DFT results

Au4NiGa (space group Cmmm)
functional: HSE12
volume of the unit cell (12 atoms): 190.2 Å³

Pd2InSn (space group Fm-3m)
functional: r²SCAN
unit-cell volume (16 atoms): 285.9 Å³

SrB2PbO6 (space group R-3)
functional: HSE06
volume of the conventional unit cell (hexagonal axes, Z = 3): 378.3 Å³
volume per atom: 12.61 Å³

Ru2CoAl3 (space group P4/mmm)
functional: SevenNet-l3i5 (machine-learned potential)
conventional cell volume: 77.29 Å³
number of formula units Z: 1

AlMoN2 (space group P-3m1)
functional: r²SCAN
conventional cell volume: 36.75 Å³
number of formula units Z: 1

SnO2(N2O4) (space group P21)
functional: r2SCAN+rVV10
unit cell volume (72 atoms): 913.7 Å³

ordered Co2Ge0.75Si0.25 (space group Pmm2)
functional: PBEsol
cell volume (12 atoms): 130.8 Å³

Na3Cd2FeO6 (space group C2/m)
functional: r2SCAN+U
conventional cell volume (24 atoms): 286.8 Å³

delafossite CuAlO2 (space group R-3m)
functional: PBEsol
cell volume (hexagonal axes, Z = 3): 119.0 Å³

BaGaAlTe4 (space group I222)
functional: PBE
conventional cell volume: 508.2 Å³
number of formula units Z: 2

Cu2Ru2O5 (space group P1)
functional: r²SCAN
cell volume (72 atoms): 789.8 Å³

La2Hf2O7 pyrochlore
functional: HSEsol
unit cell volume: 1219 Å³
number of atoms in the cell: 88